Calculated properties

crystal & symmetry & theory & remark & result \\
\hline
Sr4N2Cl & R-3m & r2SCAN+rVV10 & - & cell volume V (hexagonal axes, 21 atoms) 538.0 Å³; volume per atom 25.62 Å³ \\
SnSi$_3$O$_8$ & Pmmm, no. 47 & r2SCAN & - & cell volume V 106.7 Å³; number of formula units Z 1 \\
LiNbO3-type FeInO$_3$ & - & r2SCAN+U & - & cell volume V (hexagonal axes, Z = 6) 340.2 Å³ \\
4H-ZnS & P63mc & PET-OMat-S (machine-learned potential) & - & cell volume V 161.7 Å³; number of formula units Z 4; volume per atom 20.22 Å³ \\
NaCa2PO & P4/mmm & LDA & - & cell volume V (Z = 1) 89.29 Å³ \\
wurtz-stannite Ag$_2$HgGeS$_4$ & Pmn2$_1$, no. 31 & PBEsol & - & cell volume V (Z = 2) 359.7 Å³ \\
Sb6Te13 & R-3m & rev-vdW-DF2 & - & cell volume V (hexagonal axes) 1840 Å³; number of atoms in the cell 57; volume per atom 32.28 Å³ \\
BaSrZr2O6 & R3m & rigid-ion Morse (force field) & doubtful & cell volume V (hexagonal axes, 30 atoms) 437.5 Å³ \\
CaSn$_4$Te$_5$ & Immm, no. 71 & r2SCAN+rVV10 & - & cell volume V (Z = 2) 638.6 Å³ \\
Th2ScBi2Se & P-3m1 & r2SCAN+rVV10 & - & cell volume V 172.8 Å³; number of formula units Z 1 \\
Ag$_2$H$_2$OSe & Pm, no. 6 & MACE-MPA-0 (machine-learned potential) & - & cell volume V (6 atoms) 100.5 Å³ \\
Ti$_8$MnAl$_7$ & I4/mmm, no. 139 & PBEsol & - & cell volume V (32 atoms) 492.5 Å³ \\
BaTi$_2$O$_5$ & Pmmn, no. 59 & r2SCAN & - & cell volume V 240.9 Å³; number of atoms in the cell 16 \\
Al$_2$Te$_3$ & Cc, no. 9 & r2SCAN & - & cell volume V 650.8 Å³; number of formula units Z 4 \\
BaMnPF & P4/nmm, no. 129 & r2SCAN & - & cell volume V (Z = 2) 171.3 Å³ \\
LiPtIn$_2$ & Fm$\bar{3}$m, no. 225 & PBE & - & cell volume V 289.3 Å³; number of formula units Z 4; volume per atom 18.08 Å³ \\